First-principles data

hcp elemental magnesium (P6_3/mmc)
functional: PBEsol
cell volume V (2 atoms): 44.95 Å³

CdBaO2 (P4/nmm)
functional: LDA
cell volume V: 135.8 Å³
number of formula units Z: 2
volume per atom: 16.97 Å³